First-principles data

crystal; space group; functional; result
TaWMo2Si8; I-4m2, No. 119; GGA-PBE; volume of the conventional unit cell (Z = 2) 334.4 Å³
MgHgS2; P3m1, No. 156; GGA-PBEsol; "cell volume V 96.01 Å³; number of formula units Z 1"
NZP-type CaHf4(PO4)6; -; r²SCAN; "volume of the unit cell (hexagonal axes, Z = 3) 1514 Å³; volume per atom 14.42 Å³"
HfFe4Si2; Pnnm, No. 58; r²SCAN; cell volume V (Z = 2) 181.7 Å³